DFT results

With r2SCAN, we obtain for AuPdScZn in F4̄3m a Sc 3d PDOS at E_F (states/eV/Sc atom) of 0.78, a Pd 4d PDOS at E_F (states/eV/Pd atom) of 0.18, an Au 5d PDOS at E_F (states/eV/Au atom) of 0.076 and a Zn 3d PDOS at E_F (states/eV/Zn atom) of 0.006. Calculations on La2IrB10 in Pbam with r2SCAN yield a La 5d PDOS at E_F (states/eV/La atom) of 0.35, a La 4f PDOS at E_F (states/eV/La atom) of 0.082, an Ir 5d PDOS at E_F (states/eV/Ir atom) of 0.29 and a B 2p PDOS at E_F (states/eV/B atom) of 0.081. With r2SCAN+rVV10, we obtain for CdCsH in Cmcm a Cd 4d PDOS at E_F (states/eV/Cd atom) of 0.001 and a H 1s PDOS at E_F (states/eV/H atom) of 0.011. Calculations on Y3Au4Al2 in C2/m with r2SCAN yield an Y 4d PDOS at E_F (states/eV/Y atom) of 0.69, an Au 5d PDOS at E_F (states/eV/Au atom) of 0.069 and an Al 3p PDOS at E_F (states/eV/Al atom) of 0.45.